Computed values

According to r2SCAN, monoclinic RhPt intermetallic in C2/m has a density of states at the Fermi level of 1.64 per eV per atom. At the r2SCAN level, tetragonal La2Ag2O2SeS in P4mm shows a dNN(La–O) of 2.38 Å, a dNN(Ag–S) of 2.68 Å and a dNN(Ag–Se) of 2.77 Å. According to r2SCAN+rVV10, monoclinic CsLiPbS2 (cesium lithium lead sulfide) in C2/m has a formation energy of -1.12 eV per atom. According to r2SCAN, Cr in Im-3m has a shear modulus of elasticity of 122 GPa and a Young's modulus E of 266 GPa. Measurements on it find a shear modulus of 115 GPa (polycrystal, 298 K) and a Young's modulus of 279 GPa (300 K, bulk). At the GAM level, orthorhombic MgNi2O5 (magnesium nickel oxide) in Cmcm (magnetic moments reversed on every other (110) plane) shows a near-Fermi-level density of states (DOS, window half-width ≈ 0.4 eV) of 0.470 states/eV per atom and a highest spin magnetic moment among all atomic sites of 1.013 μ_B. According to r2SCAN, hexagonal Ca2IrGa3 intermetallic in P6_3/mmc has a C11 of 138 GPa, a C12 of 42.0 GPa, a C13 of 52.4 GPa, a C33 of 207 GPa and a C44 of 66.8 GPa. At the r2SCAN level, monoclinic VCr3Mn2 intermetallic in Cm shows a log-log slope of magnetic moment versus volume of 1.44 and a K of 81.9 GPa. According to HSE06+D3(BJ), tetragonal CHN in I4mm has a calculated band gap Eg of 8.24 eV. At the r2SCAN level, tetragonal MgHf3 intermetallic in I4/mmm shows a mean net atomic charge of Mg from Bader analysis of 1.48 e and a mean net atomic charge of Hf from Bader analysis of -0.49 e. At the HSE06 level, monoclinic C8H2CdCl2O4 in P2_1/c shows a calculated Eg^dir of 3.89 eV and a calculated fundamental gap including spin–orbit effects of 3.85 eV. According to DD-r2SCANH with spin-orbit coupling, tetragonal BaAg2GeS4 in I-42m has a calculated band gap Eg of 2.08 eV. In experiments on it, the band gap is 2.02 eV (tetragonal). According to r2SCAN, monoclinic Hf2Zr3Fe2 intermetallic in C2/m has a dNN(Hf–Fe) of 2.60 Å and a dNN(Zr–Fe) of 2.61 Å.